Calculated properties

With HSE12s, we obtain for CrRh2 (space group I4/mmm) a calculated bandgap energy of 0.00 eV.
With r²SCAN+U, we obtain for MgZn2Cr3O8 (space group R-3m) a DOS at the Fermi level of 0.15 per eV per atom.
With r2SCAN, we obtain for NiPdAs (space group P-62m) a mean Bader charge on nickel atoms of 0.17 e, a mean Bader charge on palladium atoms of -0.03 e and a mean Bader charge on arsenic atoms of -0.14 e.
Calculations on Zn6Ga12Al (space group R-3) with r2SCAN yield a mean atoms-in-molecules (AIM) basin volume for Zn of 15.9 Å^3, a mean atoms-in-molecules (AIM) basin volume for Ga of 18.9 Å^3 and a mean atoms-in-molecules (AIM) basin volume for Al of 12.9 Å^3.
With HSE06, we obtain for C6H2NF5 (space group Cc) a calculated lowest direct bandgap of 3.87 eV and a calculated SOC-corrected band gap of 3.85 eV.
With r²SCAN+rVV10, we obtain for (NH4)2OsBr6 (space group I4/mmm) a calculated bandgap energy of 0.25 eV.
With r²SCAN+rVV10 with HSE06 band edges, we obtain for a KF(100)/LiO(11-20) junction a VBO (film relative to the substrate) of -3.40 eV and a CBO (film relative to the substrate) of 0.638 eV.
Calculations on Cr3Mo2WB6 (space group C2) (on the lattice of Ta3Mo2WB6) with PBEsol yield a min. optical phonon freq. at Γ (imag. as negative) of 133.3 cm⁻¹.
Calculations on a (110)-oriented NdMnTi2O6 surface (space group P4_2/nmc) with r2SCAN yield a surface energy of 1.38 J m-2.
With r2SCAN, we obtain for CrPt7 (space group Fm-3m) a C11 of 324 GPa, a C12 of 214 GPa and a C44 of 79.6 GPa.
With r²SCAN+rVV10, we obtain for V5Te8 (space group P-3m1) a net magnetization of 0.71 μB/atom.
Calculations on ScAl4N5 (space group I-4m2) (-1.5% uniaxial strain along [100]) with PBEsol yield a min. optical phonon freq. at Γ (imag. as negative) of 133.1 cm⁻¹, an average lattice thermal conductivity at 300 K of 92.63 W/m·K, an in-plane (⊥ c) lattice thermal conductivity at 300 K of 119.7 W/m·K and a mean κ_lat of the monoisotopic crystal at T = 300 K of 92.71 W/m·K.
Calculations on Ca7Al3N2 (space group Cmmm) with r2SCAN yield a λ_dip (reflectance) of 620 nm and a reflectance at the dip of 33 %.
Calculations on LiBr(100) with a HfN(100) overlayer with r²SCAN+rVV10 with HSE06 band edges (remark: this method failed a lab check: a barrier's change between two metals on one substrate) yield a Schottky barrier height for electrons of 1.17 eV and a Schottky barrier height for holes of 4.96 eV.
With r²SCAN+rVV10, we obtain for Ba2SbTe5 (space group I4mm) a Sb NQCC (absolute value) of 201 MHz and a highest Sb NQR frequency of 60.3 MHz.
Calculations on AgTe2Se3 (space group I4/mmm) with r²SCAN+rVV10 yield an unscreened Drude ħω_p of 6.12 eV, a minimum unscreened ħω_p over polarizations of 2.57 eV, a lowest plasmon energy ħω_pl of 6.57 eV, a negative of the ratio of the real to the imaginary part of the permittivity at 633 nm of 1.6 and a solar absorptance of an opaque sample of 23 %.